First-principles data

Formula  Space group  System  Functional  Remark  Result
InRhBr6  No. 5  atomically thin sheet, 1 ML  HSE06+D3  -  cleavage energy 0.15 J/m²
cubic SrTiO3  Pm-3m  La substituting for Sr, 1 in 8  DFT (PBEsol)  doubtful  substitution energy E_sub -1.18 eV
Ba3YInS6  No. 167  -  r2SCAN+rVV10  without LO-TO splitting  ω_max(Γ) 317 cm⁻¹
CaTiF5  No. 14  -  r2SCAN+U  -  Ti 3d orbital occupancy per atom 1.9; centroid of the occupied Ti 3d PDOS (E_VBM = 0) -3.67 eV; F 2p orbital occupancy per atom 5.7; centroid of the occupied F 2p PDOS (E_VBM = 0) -5.71 eV